DFT results

Q: What does DFT-r2SCAN give for Ra(XeF2)5(AsF6)2 (Fmmm)?
A: The nearest-neighbour As–F distance is 1.74 Å, the nearest-neighbour Xe–F distance is 2.01 Å and the nearest-neighbour Ra–F distance is 2.79 Å.

Q: What does r²SCAN+rVV10 give for TaNi2Se3 (P21/m)?
A: The nearest-neighbour Ni–Se distance is 2.34 Å and the nearest-neighbour Ta–Se distance is 2.50 Å.

Q: What does DFT-r2SCAN give for La2IrAgZn4 (Amm2)?
A: The dNN(Zn–Zn) is 2.64 Å, the nearest-neighbour Ir–Zn distance is 2.68 Å, the nearest-neighbour Ag–Zn distance is 2.71 Å, the nearest-neighbour La–Ir distance is 2.78 Å and the nearest-neighbour La–Ag distance is 2.92 Å.

Q: What does r²SCAN+rVV10 give for K2Hg2Te2S (C2/m)?
A: The nearest-neighbour Hg–S distance is 2.51 Å, the nearest-neighbour Hg–Te distance is 2.81 Å and the nearest-neighbour K–S distance is 3.11 Å.

Q: What does DFT-r2SCAN give for the hafnium tin sulfide Hf3Sn2S8 (C2/m)?
A: The nearest-neighbour Hf–S distance is 2.50 Å and the nearest-neighbour Sn–S distance is 2.66 Å.

Q: What does r²SCAN+U give for the sodium mercury nickel fluoride Na2HgNiF6 (P21/c)?
A: The nearest-neighbour Ni–F distance is 1.99 Å, the nearest-neighbour Hg–F distance is 2.24 Å and the nearest-neighbour Na–F distance is 2.26 Å.

Q: What does DFT-r2SCAN give for Ti3N2S (P63/mmc)?
A: The nearest-neighbour Ti–N distance is 2.12 Å and the nearest-neighbour Ti–S distance is 2.46 Å.

Task: estimate the DFT-r2SCAN result for Mg8Ir intermetallic (I4/mmm).
Answer: nearest-neighbour Mg–Ir distance 2.83 Å and dNN(Mg–Mg) 2.87 Å

Q: What does r²SCAN+rVV10 give for C15H14N2OS (P-1)?
A: The nearest-neighbour H–N distance is 1.02 Å, the nearest-neighbour C–H distance is 1.08 Å, the nearest-neighbour C–O distance is 1.22 Å, the nearest-neighbour C–N distance is 1.34 Å, the dNN(C–C) is 1.39 Å and the nearest-neighbour C–S distance is 1.68 Å.

Q: What does r²SCAN+rVV10 give for the lead gold chloride PbAu2Cl8 (I422)?
A: The nearest-neighbour Au–Cl distance is 2.30 Å and the nearest-neighbour Pb–Cl distance is 3.00 Å.

Q: What does DFT-r2SCAN give for Ca2Zn7 intermetallic (R-3m)?
A: The dNN(Zn–Zn) is 2.59 Å and the nearest-neighbour Ca–Zn distance is 3.12 Å.

Q: What does DFT-r2SCAN give for CoPt3 intermetallic (R-3m)?
A: The nearest-neighbour Co–Pt distance is 2.60 Å and the dNN(Pt–Pt) is 2.73 Å.